Simulation summary

At the r²SCAN+rVV10 level, Ge46Te41Se13 glass (remark: a learned potential made the glass; this method failed its lab check; its conductivities tend to be low) shows a harmonic (Allen-Feldman) thermal conductivity at 100 K of 0.150 W/m·K, a harmonic (Allen-Feldman) thermal conductivity at 150 K of 0.157 W/m·K, a harmonic (Allen-Feldman) thermal conductivity at 200 K of 0.160 W/m·K, a harmonic (Allen-Feldman) thermal conductivity at 250 K of 0.161 W/m·K, a harmonic (Allen-Feldman) thermal conductivity at 400 K of 0.163 W/m·K and a harmonic (Allen-Feldman) thermal conductivity at 500 K of 0.163 W/m·K.
According to r²SCAN+rVV10, 71.8HfO2-14.7La2O3-13.5Al2O3 glass (mol%) (remark: a learned potential made the glass; this method failed its lab check; its conductivities tend to be low) has a harmonic (Allen-Feldman) thermal conductivity at 600 K of 0.930 W/m·K.
At the r²SCAN+rVV10 level, 69SiO2-31MgO glass (mol%) (remark: a learned potential made the glass; this method failed its lab check; its conductivities tend to be low) shows a harmonic (Allen-Feldman) thermal conductivity at 100 K of 0.467 W/m·K, a harmonic (Allen-Feldman) thermal conductivity at 150 K of 0.659 W/m·K, a harmonic (Allen-Feldman) thermal conductivity at 200 K of 0.793 W/m·K, a harmonic (Allen-Feldman) thermal conductivity at 250 K of 0.887 W/m·K, a harmonic (Allen-Feldman) thermal conductivity at 400 K of 1.05 W/m·K and a harmonic (Allen-Feldman) thermal conductivity at 500 K of 1.11 W/m·K.
According to r²SCAN+rVV10, 81.7ZnO-13Ga2O3-5.3In2O3 glass (mol%) (remark: a learned potential made the glass; this method failed its lab check; its conductivities tend to be low) has a harmonic (Allen-Feldman) thermal conductivity at 100 K of 0.465 W/m·K, a harmonic (Allen-Feldman) thermal conductivity at 150 K of 0.589 W/m·K, a harmonic (Allen-Feldman) thermal conductivity at 200 K of 0.670 W/m·K, a harmonic (Allen-Feldman) thermal conductivity at 250 K of 0.724 W/m·K, a harmonic (Allen-Feldman) thermal conductivity at 400 K of 0.806 W/m·K and a harmonic (Allen-Feldman) thermal conductivity at 500 K of 0.831 W/m·K.
According to r²SCAN+rVV10, C56Si44 glass (2.352 g/cm3) (remark: a learned potential made the glass; this method failed its lab check; its conductivities tend to be low) has a harmonic (Allen-Feldman) thermal conductivity at 600 K of 1.27 W/m·K.
At the r²SCAN+rVV10 level, amorphous Ta61Ge39 oxide (remark: a learned potential made the glass; this method failed its lab check; its conductivities tend to be low) shows a harmonic (Allen-Feldman) thermal conductivity at 600 K of 0.703 W/m·K.
According to r²SCAN+rVV10, Zr0.58Hf0.42O1.217N0.522 glass (remark: a learned potential made the glass; this method failed its lab check; its conductivities tend to be low) has a harmonic (Allen-Feldman) thermal conductivity at 100 K of 0.438 W/m·K, a harmonic (Allen-Feldman) thermal conductivity at 150 K of 0.618 W/m·K, a harmonic (Allen-Feldman) thermal conductivity at 200 K of 0.752 W/m·K, a harmonic (Allen-Feldman) thermal conductivity at 250 K of 0.847 W/m·K, a harmonic (Allen-Feldman) thermal conductivity at 400 K of 0.998 W/m·K and a harmonic (Allen-Feldman) thermal conductivity at 500 K of 1.04 W/m·K.
According to r²SCAN+rVV10, Si0.63Al0.37O1.232N0.389 glass (remark: a learned potential made the glass; this method failed its lab check; its conductivities tend to be low) has a harmonic (Allen-Feldman) thermal conductivity at 600 K of 1.33 W/m·K.
At the r²SCAN+rVV10 level, 78TiO2-22HfO2 glass (mol%) (remark: a learned potential made the glass; this method failed its lab check; its conductivities tend to be low) shows a harmonic (Allen-Feldman) thermal conductivity at 600 K of 1.29 W/m·K.
According to r²SCAN+rVV10, amorphous Hf2Si2O5N2 (remark: a learned potential made the glass; this method failed its lab check; its conductivities tend to be low) has a harmonic (Allen-Feldman) thermal conductivity at 100 K of 0.314 W/m·K, a harmonic (Allen-Feldman) thermal conductivity at 150 K of 0.434 W/m·K, a harmonic (Allen-Feldman) thermal conductivity at 200 K of 0.526 W/m·K, a harmonic (Allen-Feldman) thermal conductivity at 250 K of 0.597 W/m·K, a harmonic (Allen-Feldman) thermal conductivity at 400 K of 0.728 W/m·K and a harmonic (Allen-Feldman) thermal conductivity at 500 K of 0.775 W/m·K.
According to r²SCAN+rVV10, In8Se72Te20 glass (remark: a learned potential made the glass; this method failed its lab check; its conductivities tend to be low) has a harmonic (Allen-Feldman) thermal conductivity at 100 K of 0.130 W/m·K, a harmonic (Allen-Feldman) thermal conductivity at 150 K of 0.135 W/m·K, a harmonic (Allen-Feldman) thermal conductivity at 200 K of 0.137 W/m·K, a harmonic (Allen-Feldman) thermal conductivity at 250 K of 0.138 W/m·K, a harmonic (Allen-Feldman) thermal conductivity at 400 K of 0.140 W/m·K and a harmonic (Allen-Feldman) thermal conductivity at 500 K of 0.140 W/m·K.
According to r²SCAN+rVV10, 61.7ZrO2-23.5La2O3-14.8SiO2 glass (mol%) (remark: a learned potential made the glass; this method failed its lab check; its conductivities tend to be low) has a harmonic (Allen-Feldman) thermal conductivity at 600 K of 0.911 W/m·K.
According to r²SCAN+rVV10, C52H48 glass (1.693 g/cm3) (remark: a learned potential made the glass; this method failed its lab check; its conductivities tend to be low) has a harmonic (Allen-Feldman) thermal conductivity at 100 K of 0.349 W/m·K, a harmonic (Allen-Feldman) thermal conductivity at 150 K of 0.522 W/m·K, a harmonic (Allen-Feldman) thermal conductivity at 200 K of 0.661 W/m·K, a harmonic (Allen-Feldman) thermal conductivity at 250 K of 0.774 W/m·K, a harmonic (Allen-Feldman) thermal conductivity at 400 K of 1.00 W/m·K and a harmonic (Allen-Feldman) thermal conductivity at 500 K of 1.10 W/m·K.
At the r²SCAN+rVV10 level, Sb31Te69 glass (remark: a learned potential made the glass; this method failed its lab check; its conductivities tend to be low) shows a harmonic (Allen-Feldman) thermal conductivity at 600 K of 0.163 W/m·K.
According to r²SCAN+rVV10, B78Si13H9 glass (1.985 g/cm3) (remark: a learned potential made the glass; this method failed its lab check; its conductivities tend to be low) has a harmonic (Allen-Feldman) thermal conductivity at 600 K of 1.02 W/m·K.
According to r²SCAN+rVV10, Si84C16 glass (2.512 g/cm3) (remark: a learned potential made the glass; this method failed its lab check; its conductivities tend to be low) has a harmonic (Allen-Feldman) thermal conductivity at 600 K of 0.842 W/m·K.
At the r²SCAN+rVV10 level, amorphous Sb47Se29Te24 (remark: a learned potential made the glass; this method failed its lab check; its conductivities tend to be low) shows a harmonic (Allen-Feldman) thermal conductivity at 100 K of 0.151 W/m·K, a harmonic (Allen-Feldman) thermal conductivity at 150 K of 0.159 W/m·K, a harmonic (Allen-Feldman) thermal conductivity at 200 K of 0.162 W/m·K, a harmonic (Allen-Feldman) thermal conductivity at 250 K of 0.163 W/m·K, a harmonic (Allen-Feldman) thermal conductivity at 400 K of 0.165 W/m·K and a harmonic (Allen-Feldman) thermal conductivity at 500 K of 0.165 W/m·K.
According to r²SCAN+rVV10, Ge5Se63Te32 glass (remark: a learned potential made the glass; this method failed its lab check; its conductivities tend to be low) has a harmonic (Allen-Feldman) thermal conductivity at 600 K of 0.136 W/m·K.
At the r²SCAN+rVV10 level, amorphous Ta51Hf49 oxide (remark: a learned potential made the glass; this method failed its lab check; its conductivities tend to be low) shows a harmonic (Allen-Feldman) thermal conductivity at 600 K of 0.902 W/m·K.
At the r²SCAN+rVV10 level, amorphous As30Sb24Te26Se20 (remark: a learned potential made the glass; this method failed its lab check; its conductivities tend to be low) shows a harmonic (Allen-Feldman) thermal conductivity at 100 K of 0.142 W/m·K, a harmonic (Allen-Feldman) thermal conductivity at 150 K of 0.148 W/m·K, a harmonic (Allen-Feldman) thermal conductivity at 200 K of 0.151 W/m·K, a harmonic (Allen-Feldman) thermal conductivity at 250 K of 0.152 W/m·K, a harmonic (Allen-Feldman) thermal conductivity at 400 K of 0.153 W/m·K and a harmonic (Allen-Feldman) thermal conductivity at 500 K of 0.154 W/m·K.
According to r²SCAN+rVV10, C57Si24B13H6 glass (2.002 g/cm3) (remark: a learned potential made the glass; this method failed its lab check; its conductivities tend to be low) has a harmonic (Allen-Feldman) thermal conductivity at 100 K of 0.365 W/m·K, a harmonic (Allen-Feldman) thermal conductivity at 150 K of 0.565 W/m·K, a harmonic (Allen-Feldman) thermal conductivity at 200 K of 0.714 W/m·K, a harmonic (Allen-Feldman) thermal conductivity at 250 K of 0.821 W/m·K, a harmonic (Allen-Feldman) thermal conductivity at 400 K of 0.997 W/m·K and a harmonic (Allen-Feldman) thermal conductivity at 500 K of 1.05 W/m·K.
According to r²SCAN+rVV10, 57.1PbO-24.2Bi2O3-18.6WO3 glass (mol%) (remark: a learned potential made the glass; this method failed its lab check; its conductivities tend to be low) has a harmonic (Allen-Feldman) thermal conductivity at 100 K of 0.223 W/m·K, a harmonic (Allen-Feldman) thermal conductivity at 150 K of 0.280 W/m·K, a harmonic (Allen-Feldman) thermal conductivity at 200 K of 0.320 W/m·K, a harmonic (Allen-Feldman) thermal conductivity at 250 K of 0.348 W/m·K, a harmonic (Allen-Feldman) thermal conductivity at 400 K of 0.389 W/m·K and a harmonic (Allen-Feldman) thermal conductivity at 500 K of 0.402 W/m·K.
At the r²SCAN+rVV10 level, amorphous Si73Mg15Y12 oxide (remark: a learned potential made the glass; this method failed its lab check; its conductivities tend to be low) shows a harmonic (Allen-Feldman) thermal conductivity at 600 K of 1.04 W/m·K.
At the r²SCAN+rVV10 level, 81.9SiO2-6.4B2O3-11.7ZrO2 glass (mol%) (remark: a learned potential made the glass; this method failed its lab check; its conductivities tend to be low) shows a harmonic (Allen-Feldman) thermal conductivity at 100 K of 0.437 W/m·K, a harmonic (Allen-Feldman) thermal conductivity at 150 K of 0.586 W/m·K, a harmonic (Allen-Feldman) thermal conductivity at 200 K of 0.689 W/m·K, a harmonic (Allen-Feldman) thermal conductivity at 250 K of 0.763 W/m·K, a harmonic (Allen-Feldman) thermal conductivity at 400 K of 0.897 W/m·K and a harmonic (Allen-Feldman) thermal conductivity at 500 K of 0.948 W/m·K.